Co2NiAl (P4/mmm), neutral vacancy on the Ni sublattice (V_Ni), 32 atoms/cell by LDA -> density of states within about 0.4 eV of the Fermi level 1.299 states/eV per atom, spin polarisation near the Fermi level -53.38 %, net spin moment of the cell 20.61 μB, largest spin moment on one atom 1.199 μB
HfZrNi2Au2Al2 (P3m1), 1 + 1 superlattice by r²SCAN-L -> density of states within about 0.4 eV of the Fermi level 0.472 states/eV per atom
Y3Sc3AsSe5 (Cm), lattice fixed to that of Y3Sc3AsS5 by r2SCAN -> density of states within about 0.4 eV of the Fermi level 0.424 states/eV per atom
La2IrIn8 (P4/mmm) by WC -> density of states within about 0.4 eV of the Fermi level 0.424 states/eV per atom
LiMoPO (Pmma) by r2SCAN -> density of states within about 0.4 eV of the Fermi level 0.559 states/eV per atom
Ge5Si3C6 (Cm), P substituting for Ge (site 4 of 5), 1 in 15 by GFN1-xTB (tight binding) -> density of states within about 0.4 eV of the Fermi level 0.140 states/eV per atom
Ta4ZrNbW2Co4 (Amm2), (001) in-plane biaxial strain of +1.5%, no out-of-plane cell relaxation by PBEsol -> density of states within about 0.4 eV of the Fermi level 0.970 states/eV per atom, energy relative to the unstrained cell 10.45 meV/atom, mean in-plane stress, positive in tension 7.132 GPa
CaLaNi4In2 (Pmm2), neutral antisite Ni on the Ca sublattice (Ni_Ca), 32 atoms/cell by HSE06 -> density of states within about 0.4 eV of the Fermi level 0.512 states/eV per atom
RuCo2IrRh2Al6 (Pmm2) by HSE06 -> density of states within about 0.4 eV of the Fermi level 0.134 states/eV per atom
ordered SrMgSi0.5Sn0.5 (P2_1/m), lattice fixed to that of Sr2Mg2SiGe by vdW-DF-cx -> density of states within about 0.4 eV of the Fermi level 0.204 states/eV per atom
MnFe5CoGe (P2/m), under biaxial strain of +1% in the (100) plane by HISS -> density of states within about 0.4 eV of the Fermi level 0.251 states/eV per atom, spin polarisation near the Fermi level -26.04 %, largest spin moment on one atom 3.892 μB
TaCoIr (Pmmm), superlattice period 1 + 1 by SG4 -> density of states within about 0.4 eV of the Fermi level 0.622 states/eV per atom
KMg3ZnBi3 (R3m) by r2SCAN -> density of states within about 0.4 eV of the Fermi level 0.096 states/eV per atom
TbAgCu4 (F-43m), Ag-site Pt (Pt_Ag), 1/4 substitution by PBEsol (remark: doubtful) -> density of states within about 0.4 eV of the Fermi level 1.499 states/eV per atom
ordered TaMoS3.5Te0.5 (P3m1), uniaxial strain ε = +1% along [1-100] by HSE06+D3(BJ) -> density of states within about 0.4 eV of the Fermi level 0.284 states/eV per atom
Cu3SbSe4 (I-42m), Cu-site Ag (Ag_Cu) (site 1 of 2), 1/12 substitution by r²SCAN+SOC -> density of states within about 0.4 eV of the Fermi level 0.330 states/eV per atom
IrGa4Al (I4/mcm), (001) in-plane biaxial strain of -3.6%, no out-of-plane cell relaxation by r²SCAN+rVV10 (remark: doubtful: the average over energy may be far from the value at the Fermi level itself, and can even change the other way) -> density of states within about 0.4 eV of the Fermi level 0.344 states/eV per atom
RuGa2Al6 (P31m), neutral antisite Al on the Ga sublattice (Al_Ga), 27 atoms/cell by AM05 -> density of states within about 0.4 eV of the Fermi level 0.297 states/eV per atom
HfSn2PtTe8 (P2/m) by SCAN -> density of states within about 0.4 eV of the Fermi level 0.373 states/eV per atom
FeCo2B (Pnma), -0.5% biaxial strain in the (100) plane by PBEsol -> density of states within about 0.4 eV of the Fermi level 0.954 states/eV per atom, spin polarisation near the Fermi level -49.09 %, largest spin moment on one atom 2.270 μB, energy relative to the unstrained cell 0.281 meV/atom, mean in-plane stress, positive in tension -1.073 GPa
Ga3Al3N5As (P3m1) by HSE06 -> density of states within about 0.4 eV of the Fermi level 0.067 states/eV per atom
Cu2SnTe3 (Cm), Mg substituting for Sn, 1 in 5 by HSE06 -> density of states within about 0.4 eV of the Fermi level 0.247 states/eV per atom
Pd3PtAg4 (C222) by PBEsol -> density of states within about 0.4 eV of the Fermi level 0.704 states/eV per atom, shear modulus (Hill average) 54.03 GPa, Young's modulus (Hill average) 146.2 GPa, highest zone-centre vibration of the computed cell 208.7 cm⁻¹, energy of mixing from PdAg and PtAg in the I41/amd structure -3.877 meV/atom, Poisson's ratio (Hill average) 0.353
A15 V3Ir (Pm-3n), Ir-site Pt (Pt_Ir), with 25% platinum by WC -> density of states within about 0.4 eV of the Fermi level 0.930 states/eV per atom
Ru3Rh2CoAl6 (Immm), neutral vacancy on the Rh sublattice (V_Rh), 24 atoms/cell by MS0 -> density of states within about 0.4 eV of the Fermi level 0.310 states/eV per atom
NbMn2S6, As substituting for S (next to 1 Mn and 2 Nb) in a sheet, 1 in 18 by MS-B86bl -> density of states within about 0.4 eV of the Fermi level 0.317 states/eV per atom, spin polarisation near the Fermi level -56.52 %, largest spin moment on one atom 2.894 μB
D03 Fe3Ga (Fm-3m), Si substituting for Fe (next to 8 Fe), 16.7% Si by LDA -> density of states within about 0.4 eV of the Fermi level 0.901 states/eV per atom, spin polarisation near the Fermi level 15.07 %, net spin moment of the cell 2.593 μB, largest spin moment on one atom 2.122 μB
AlB2 (aluminum diboride) (P6/mmm) by BEEF-vdW -> density of states within about 0.4 eV of the Fermi level 0.109 states/eV per atom
Ir2Sn (Pnma) by LDA -> density of states within about 0.4 eV of the Fermi level 0.544 states/eV per atom
Co2LiGe (Fm-3m) by optPBE-vdW (remark: doubtful: the average over energy may be far from the value at the Fermi level itself, and can even change the other way) -> density of states within about 0.4 eV of the Fermi level 0.845 states/eV per atom
CaLa2SnC (P4/mmm) by HSE12s -> density of states within about 0.4 eV of the Fermi level 0.182 states/eV per atom, highest zone-centre vibration of the computed cell 436.6 cm⁻¹
CaLa2Te3 (P-3m1) by WC -> density of states within about 0.4 eV of the Fermi level 0.475 states/eV per atom